Calculated properties

crystal	symmetry	case	theory	remark	result
Y6C3Se2	C2/m, monoclinic	-	r²SCAN	-	Fermi-level density of states 0.34 per eV per atom
Mg3Pd2Al7	R-3m, rhombohedral	-	r²SCAN	-	E_f -0.30 eV/atom
Na2MnHf2Te6	C2/m	-	r²SCAN+rVV10 shifted to the HSE06 gap	-	static index of refraction (electronic only) 3.16; high-frequency dielectric constant 10.0; RI at 589 nm 3.19; birefringence in the long-wavelength limit 0.610; optical birefringence at 589 nm 0.329; energy at which direct absorption first reaches 1 per micrometre 1.29 eV
copper thiocyanate (CuSCN)	P63mc, hexagonal	magnesium-for-copper substitution	HSE	-	transition level (1+/1−) above Ev 1.43 eV; transition level (1+/1−) below Ec 1.77 eV
ScOBr on PdSe2	-	-	HSE06 with r²SCAN's spin-orbit shift	-	calculated band gap of PdSe2 2.25 eV; calculated band gap of ScOBr 4.83 eV
ZnRh2Se4	Fd-3m	interstitial H	r²SCAN with HSE06 band edges	further charges may be stable	ZPL position for hole capture by a center of charge -1 0.95 eV; reorganization energy for hole capture by the q = -1 defect 0.50 eV; emission peak energy for radiative hole capture in charge state -1 0.45 eV; photoluminescence linewidth at room temperature for recombination of a valence-band hole with the defect in charge state -1 0.38 eV
La2YInO6	P21/c, monoclinic	at a temperature of 300 K	r²SCAN	-	phonon frequency below which 50% of the heat is carried 48 cm⁻¹; phonon frequency below which 90% of the heat is carried 194 cm⁻¹
C12H18Mn3N4O18	P-1	-	r²SCAN+U+rVV10	without LO-TO splitting	top zone-centre optical mode 3565 cm⁻¹